Calculated properties

| crystal | symmetry | case | theory | remark | result |
|---|---|---|---|---|---|
| Ca4SbAsO | I4mm | conduction electrons | HSE06 + SOC | - | Seebeck coefficient at 300 K (doping 1e+18 per cm³) -354 μV/K; Seebeck coefficient at 300 K (doping 1e+19 per cm³) -170 μV/K; Seebeck coefficient at 300 K (doping 1e+20 per cm³) -51 μV/K |
| NaZn2(HPO4)(PO4) | P-1 | electrons | HSE06 + SOC | - | Seebeck coefficient at 300 K (doping 1e+18 per cm³) -406 μV/K; Seebeck coefficient at 300 K (doping 1e+19 per cm³) -215 μV/K; Seebeck coefficient at 300 K (doping 1e+20 per cm³) -70 μV/K |
| Cu2SnSeS2 | Cmc21 | conduction electrons | HSE06 + SOC | - | Seebeck coefficient at 300 K (doping 1e+18 per cm³) -222 μV/K; Seebeck coefficient at 300 K (doping 1e+19 per cm³) -77 μV/K; Seebeck coefficient at 300 K (doping 1e+20 per cm³) -37 μV/K |
| YCd4O(BO3)3 | Cm | holes | r2SCAN + SOC | - | Seebeck coefficient at 300 K (doping 1e+18 per cm³) 653 μV/K; Seebeck coefficient at 300 K (doping 1e+19 per cm³) 455 μV/K; Seebeck coefficient at 300 K (doping 1e+20 per cm³) 259 μV/K; Seebeck coefficient at 300 K (doping 1e+21 per cm³) 89 μV/K |
| SrY2Si3O10 | P-1 | conduction electrons | r2SCAN + SOC | - | Seebeck coefficient at 300 K (doping 1e+18 per cm³) -405 μV/K; Seebeck coefficient at 300 K (doping 1e+19 per cm³) -214 μV/K; Seebeck coefficient at 300 K (doping 1e+20 per cm³) -70 μV/K |
| AgGaGeSe4 | I-4 | electrons | HSE06 + SOC | - | Seebeck coefficient at 300 K (doping 1e+18 per cm³) -303 μV/K; Seebeck coefficient at 300 K (doping 1e+19 per cm³) -129 μV/K; Seebeck coefficient at 300 K (doping 1e+20 per cm³) -63 μV/K; Seebeck coefficient at 300 K (doping 1e+21 per cm³) -44 μV/K |
| alpha-Na2PtO3 | - | conduction electrons | r2SCAN + SOC | - | Seebeck coefficient at 300 K (doping 1e+18 per cm³) -631 μV/K; Seebeck coefficient at 300 K (doping 1e+19 per cm³) -434 μV/K; Seebeck coefficient at 300 K (doping 1e+20 per cm³) -241 μV/K; Seebeck coefficient at 300 K (doping 1e+21 per cm³) -83 μV/K |
| pyrochlore-type Sc2Si2O7 | - | conduction electrons | r2SCAN + SOC | - | Seebeck coefficient at 300 K (doping 1e+18 per cm³) -816 μV/K; Seebeck coefficient at 300 K (doping 1e+19 per cm³) -618 μV/K; Seebeck coefficient at 300 K (doping 1e+20 per cm³) -421 μV/K; Seebeck coefficient at 300 K (doping 1e+21 per cm³) -232 μV/K |
| Y2CdGe2 | P4/mbm | holes | HSE06 + SOC | - | Seebeck coefficient at 300 K (doping 1e+18 per cm³) -1 μV/K; Seebeck coefficient at 300 K (doping 1e+19 per cm³) -1 μV/K; Seebeck coefficient at 300 K (doping 1e+20 per cm³) -1 μV/K; Seebeck coefficient at 300 K (doping 1e+21 per cm³) 0 μV/K |
| magnesium aluminum oxide (MgAl10O16) | R3m | conduction electrons | HSE06 + SOC | - | Seebeck coefficient at 300 K (doping 1e+18 per cm³) -375 μV/K; Seebeck coefficient at 300 K (doping 1e+19 per cm³) -187 μV/K; Seebeck coefficient at 300 K (doping 1e+20 per cm³) -55 μV/K |
| InP3O9 | Cc | positive charge carriers (holes) | r2SCAN + SOC | The holes are so heavy that they may hop rather than move in bands, which the calculation assumes | Seebeck coefficient at 300 K (doping 1e+18 per cm³) 729 μV/K; Seebeck coefficient at 300 K (doping 1e+19 per cm³) 530 μV/K; Seebeck coefficient at 300 K (doping 1e+20 per cm³) 333 μV/K; Seebeck coefficient at 300 K (doping 1e+21 per cm³) 144 μV/K |
| lanthanum bismuth oxide (LaBiO4) | C2/c | conduction electrons | HSE06 + SOC | - | Seebeck coefficient at 300 K (doping 1e+18 per cm³) -391 μV/K; Seebeck coefficient at 300 K (doping 1e+19 per cm³) -202 μV/K; Seebeck coefficient at 300 K (doping 1e+20 per cm³) -63 μV/K |
| Tl2C2O4 | P21/c | positive charge carriers (holes) | HSE06 + SOC | - | Seebeck coefficient at 300 K (doping 1e+18 per cm³) 600 μV/K; Seebeck coefficient at 300 K (doping 1e+19 per cm³) 403 μV/K; Seebeck coefficient at 300 K (doping 1e+20 per cm³) 222 μV/K; Seebeck coefficient at 300 K (doping 1e+21 per cm³) 95 μV/K |
| ζ-V2O5 | - | conduction electrons | r2SCAN + SOC | - | Seebeck coefficient at 300 K (doping 1e+18 per cm³) -633 μV/K; Seebeck coefficient at 300 K (doping 1e+19 per cm³) -435 μV/K; Seebeck coefficient at 300 K (doping 1e+20 per cm³) -238 μV/K; Seebeck coefficient at 300 K (doping 1e+21 per cm³) -50 μV/K |
| barium zirconium titanium oxide (Ba4Zr3TiO12) | I4mm | positive charge carriers (holes) | r2SCAN + SOC | - | Seebeck coefficient at 300 K (doping 1e+18 per cm³) 722 μV/K; Seebeck coefficient at 300 K (doping 1e+19 per cm³) 524 μV/K; Seebeck coefficient at 300 K (doping 1e+20 per cm³) 331 μV/K; Seebeck coefficient at 300 K (doping 1e+21 per cm³) 156 μV/K |
| Sr5Si2N6 | C2/c | positive charge carriers (holes) | HSE06 + SOC | - | Seebeck coefficient at 300 K (doping 1e+18 per cm³) 561 μV/K; Seebeck coefficient at 300 K (doping 1e+19 per cm³) 364 μV/K; Seebeck coefficient at 300 K (doping 1e+20 per cm³) 173 μV/K |
| Rb2(H3PO4)(SeO4) | Pc | conduction electrons | HSE06 + SOC | - | Seebeck coefficient at 300 K (doping 1e+18 per cm³) -430 μV/K; Seebeck coefficient at 300 K (doping 1e+19 per cm³) -237 μV/K; Seebeck coefficient at 300 K (doping 1e+20 per cm³) -82 μV/K; Seebeck coefficient at 300 K (doping 1e+21 per cm³) -18 μV/K |
| zinc blende BeS | F-43m | conduction electrons | HSE06 + SOC | - | Seebeck coefficient at 300 K (doping 1e+18 per cm³) -468 μV/K; Seebeck coefficient at 300 K (doping 1e+19 per cm³) -273 μV/K; Seebeck coefficient at 300 K (doping 1e+20 per cm³) -105 μV/K; Seebeck coefficient at 300 K (doping 1e+21 per cm³) -26 μV/K |
| Tm(HCO2)3 | R3m | positive charge carriers (holes) | DFT-HSE06 | - | Seebeck coefficient at 300 K (doping 1e+18 per cm³) 783 μV/K; Seebeck coefficient at 300 K (doping 1e+19 per cm³) 585 μV/K; Seebeck coefficient at 300 K (doping 1e+20 per cm³) 386 μV/K; Seebeck coefficient at 300 K (doping 1e+21 per cm³) 188 μV/K |
| Y2P4O13 | C2221 | conduction electrons | HSE06 + SOC | - | Seebeck coefficient at 300 K (doping 1e+18 per cm³) -416 μV/K; Seebeck coefficient at 300 K (doping 1e+19 per cm³) -224 μV/K; Seebeck coefficient at 300 K (doping 1e+20 per cm³) -75 μV/K |
| KHTeOF4 | P21 | conduction electrons | HSE06 + SOC | - | Seebeck coefficient at 300 K (doping 1e+18 per cm³) -559 μV/K; Seebeck coefficient at 300 K (doping 1e+19 per cm³) -362 μV/K; Seebeck coefficient at 300 K (doping 1e+20 per cm³) -176 μV/K; Seebeck coefficient at 300 K (doping 1e+21 per cm³) -56 μV/K |
| MgHfNi2Bi2 intermetallic | I-42d | conduction electrons | HSE06 + SOC | - | Seebeck coefficient at 300 K (doping 1e+18 per cm³) -547 μV/K; Seebeck coefficient at 300 K (doping 1e+19 per cm³) -396 μV/K; Seebeck coefficient at 300 K (doping 1e+20 per cm³) -212 μV/K; Seebeck coefficient at 300 K (doping 1e+21 per cm³) -66 μV/K |
| calcium oxide (CaO) | - | positive charge carriers (holes) | HSE06 + SOC | - | Seebeck coefficient at 300 K (doping 1e+18 per cm³) 636 μV/K; Seebeck coefficient at 300 K (doping 1e+19 per cm³) 439 μV/K; Seebeck coefficient at 300 K (doping 1e+20 per cm³) 251 μV/K; Seebeck coefficient at 300 K (doping 1e+21 per cm³) 99 μV/K |
| ordered ZnSe0.5S0.5 | P3m1 | positive charge carriers (holes) | r2SCAN + SOC | - | Seebeck coefficient at 300 K (doping 1e+18 per cm³) 436 μV/K; Seebeck coefficient at 300 K (doping 1e+19 per cm³) 246 μV/K; Seebeck coefficient at 300 K (doping 1e+20 per cm³) 110 μV/K; Seebeck coefficient at 300 K (doping 1e+21 per cm³) 45 μV/K |